| formula | symmetry | functional | elastic modulus c11 [GPa] | elastic modulus c12 [GPa] | elastic modulus c13 [GPa] | elastic modulus c22 [GPa] | elastic modulus c23 [GPa] | elastic modulus c33 [GPa] |
|---|---|---|---|---|---|---|---|---|
| AgPSe | Pnma | r²SCAN | 108 | 26.2 | 56.9 | 71.9 | 32.8 | 82.0 |